Calculated properties

## TlBi12O20 (I23)
DFT (PBEsol) results
total spin moment per formula unit: 0.00 μB